DFT results

LaZnSbO (space group P4/nmm) by r2SCAN + SOC (remark: The undoped crystal's own electrons and holes change the coefficient by 10 μV/K or more up to 10¹⁹ per cm³ at 300 K, up to 10²⁰ at 600 K and up to 10²⁰ at 900 K, and the second set's often at heavier doping and lower temperature too. Those values, of which some even have their sign reversed, hang on the gap, and on giving electrons and holes the same relaxation time. r2SCAN can close a real gap. HSE06 gives these bands a gap of 0.36 eV) -> intrinsic Seebeck coefficient along the a axis at 300 K -55 μV/K, intrinsic Seebeck coefficient along the a axis at 600 K -50 μV/K, intrinsic Seebeck coefficient along the a axis at 900 K -36 μV/K, intrinsic Scc(300 K) 34 μV/K, intrinsic Scc(600 K) 69 μV/K, intrinsic Scc(900 K) 96 μV/K
Bi₃InO₆ (space group R3̄), Sn_In, 3a (0, 0, 0), allowed μi giving the lowest defect ΔHf by r2SCAN with HSE06 band edges (remark: further charges may be stable) -> formation energy with the Fermi level at midgap -0.16 eV
Zr₅FeSn₃ (space group P6₃/mcm) by r2SCAN -> average Fe spin magnetic moment within the atomic sphere 2.42 μB
CaMg₂Ti₂O₇ (space group Cmc2₁) by r2SCAN -> rms displacement of Ti along the a axis at 298 K 0.064 angstrom, rms displacement u_rms of Ti along [010] at T = 298 K 0.067 angstrom, r.m.s. amplitude of thermal vibration of Ti along the c-axis at T = 298 K 0.066 angstrom, rms displacement of O along the a axis at 298 K 0.074 angstrom, rms displacement u_rms of O along [010] at T = 298 K 0.075 angstrom, r.m.s. amplitude of thermal vibration of O along the c-axis at T = 298 K 0.075 angstrom
C₆H₁₃ClN₂ (space group Cmc2₁) by r2SCAN+rVV10 -> formation energy relative to the convex hull 156 meV per atom, atomisation energy per atom 4.17 eV/atom, ρ_calc 1.41 g/cm3
Sr₂CuAu₃Ge₄ (space group P4̄m2) by r2SCAN -> V/N 20.8 Å^3/atom
K2EuGeSe5 (space group P21/c) by HSE06 -> calculated minimum direct band gap 1.66 eV; vs experiment: band gap 1.84 eV (monoclinic)
BiSc0.5Lu0.5O3/PbTiO3 on PrScO3(001) by a dielectric-dependent hybrid + SOC -> valence band step from PbTiO₃ to BiSc₀.₅Lu₀.₅O₃ -0.323 eV, calculated band gap Eg of BiSc₀.₅Lu₀.₅O₃ 3.589 eV, calculated band gap Eg of PbTiO₃ 2.304 eV
SrAs2O6 (space group P-31m), interstitial O by r2SCAN with HSE06 band edges -> no. of unpaired e⁻ (charge +2) 2, no. of unpaired e⁻ (charge +1) 1, no. of unpaired e⁻ (charge 0) 0.00, no. of unpaired e⁻ (charge -2) 0.00
GaP (space group F-43m), Sn migration by the vacancy mechanism, zinc-blende, on Ga's site, paired with a vacancy of Ga, charge -2 by HSE06 -> three-dimensional migration energy 2.30 eV, highest solute-jump saddle-point energy Esp 1.89 eV
TlNbOBr₄ (space group C2), shear strain of +3.6% between the [010] and [100] directions by rVV10 -> lowest zone-center optical phonon frequency (negative if imaginary) 28.29 1/cm
HgMnGa₄S₈ (space group P4̄) by r2SCAN -> minimum gallium–sulfur bond distance d_min 2.28 angstrom, minimum manganese–sulfur bond distance d_min 2.44 angstrom, minimum mercury–sulfur bond distance d_min 2.55 angstrom
sodium germanate (space group Cmc2₁), mobile holes (h⁺) by HSE06 + SOC -> thermopower S with 1e+18 carriers/cm³ at 600 K 824 μV/K, thermopower S with 1e+19 carriers/cm³ at 600 K 625 μV/K, thermopower S with 1e+20 carriers/cm³ at 600 K 427 μV/K, thermopower S with 1e+21 carriers/cm³ at 600 K 229 μV/K
CaZn4Ge2 (space group P2/m) by r2SCAN -> V/N 17.7 Å^3/atom
B2NSb, sheet, +1.5% biaxial strain in its plane by r2SCAN -> mean distance to the closest neighbouring atom 1.660 angstrom, thickness excluding van der Waals radii 2.707 angstrom, shortest bond length from N to its first coordination sphere 1.469 angstrom, d_max from N to its first coordination shell 1.476 angstrom
C40 CrSi2 (space group P6222) by r2SCAN + SOC (remark: The undoped crystal's own electrons and holes change the coefficient by 10 μV/K or more up to 10¹⁹ per cm³ at 600 K and up to 10²⁰ at 900 K, and the second set's often at heavier doping and lower temperature too. Those values hang on the gap, and on giving electrons and holes the same relaxation time. HSE06 gives these bands a gap of 1.37 eV) -> number density of carriers of each sign without doping at 300 K 1.4e+15 per cm³, number density of carriers of each sign without doping at 600 K 1.3e+18 per cm³, number density of carriers of each sign without doping at 900 K 2e+19 per cm³